Calculated properties

DFT-r2SCAN gives ordered LiIn<sub>0.5</sub>Al<sub>0.5</sub> (R-3m) a ratio of the two largest principal plasma energies (smaller/larger) of 0.90, a fraction of incident solar radiation absorbed by a flat surface of 41 %, a light transmittance τ<sub>v</sub> of a layer of thickness 10 nm under daylight illumination of 10 %, a Q<sub>LSP</sub> (−ε′/ε″) at 250 nm of 2.53, a reflectance at 250 nm of 79 % and a reflectivity difference ΔR between polarisations at λ = 250 nm of 0 points.
DFT-r2SCAN predicts that PdIn intermetallic (Pm-3m) has a ratio of the two largest principal plasma energies (smaller/larger) of 1, a fraction of incident solar radiation absorbed by a flat surface of 30 %, a light transmittance τ<sub>v</sub> of a layer of thickness 10 nm under daylight illumination of 45 %, a Q<sub>LSP</sub> (−ε′/ε″) at 633 nm of 0.56, a reflectance at 633 nm of 48 % and a reflectivity difference ΔR between polarisations at λ = 633 nm of 0 points.
DFT-r2SCAN gives Sc<sub>2</sub>Mo intermetallic (Cmcm) a ratio of the two largest principal plasma energies (smaller/larger) of 0.88, a fraction of incident solar radiation absorbed by a flat surface of 44 %, a light transmittance τ<sub>v</sub> of a layer of thickness 10 nm under daylight illumination of 24 %, a Q<sub>LSP</sub> (−ε′/ε″) at 633 nm of 0.00, a reflectance at 633 nm of 49 % and a reflectivity difference ΔR between polarisations at λ = 633 nm of 9 points.